Calculated properties

crystal  space group  method  mass density [g/cm3]  energy above the lowest-energy combination of other phases [meV per atom]
Bi2CoSnO6  R3  r²SCAN+U+rVV10  8.69  40